DFT results

MgSe (R3m) by r²SCAN and r²SCAN+rVV10 => static dielectric constant 7